ordered MgW₀.₅Mo₀.₅O₃ in P2₁/c by r2SCAN+U => volume of the conventional unit cell 216.2 Å³, number of atoms in the cell 20
S1 Se2 Sn5 Te2 in R3m by HSE => volume of the conventional unit cell (hexagonal axes) 872.0 Å³, number of formula units Z 3
Hg35CdO35(O3) in P1 by HSE => volume of the conventional unit cell 1357 Å³, number of atoms in the cell 74
As1 Cu1 Ni1 O4 in Cmcm by r2SCAN+U => volume of the conventional unit cell 303.0 Å³, number of atoms in the cell 28, volume per atom 10.82 Å³
SrMg2Bi2 in P-3m1 by r²SCAN => volume of the conventional unit cell 161.2 Å³, number of atoms in the cell 5
As1 Br6 Cd1 Tl1 in P312 by HSE => volume of the conventional unit cell 318.7 Å³, number of atoms in the cell 9
aluminum(III) oxide in R3m by GGA-PBEsol => volume of the conventional unit cell (hexagonal axes, 15 atoms) 138.0 Å³
Co2 Mn1 Zn4 in R-3m by r2SCAN+rVV10 => volume of the conventional unit cell (hexagonal axes, 21 atoms) 266.1 Å³, volume per atom 12.67 Å³
BeGa2O4 in Pnma by r²SCAN => volume of the conventional unit cell (Z = 4) 306.3 Å³
As2 Cu1 Y1 in I4/mmm by GGA-PBEsol => volume of the conventional unit cell 289.8 Å³, number of formula units Z 4, volume per atom 18.11 Å³
B4 Ir4 Lu1 in P4₂/n by r²SCAN => volume of the conventional unit cell 226.8 Å³, number of formula units Z 2
monoclinic copper germanium sulphide in Cc by HSEsol => volume of the conventional unit cell 430.8 Å³, number of atoms in the cell 24, volume per atom 17.95 Å³